DFT results

At the DFT-r2SCAN level, La2MnIr4Ge3 (space group P-4m2) shows a net spin moment of 0.00 Bohr magnetons per atom.
According to r²SCAN+U, a chemically disordered alloy of VInO3 (space group No. 15) has a mean V–O NN distance of 2.06 Å and a mean In–O NN distance of 2.18 Å.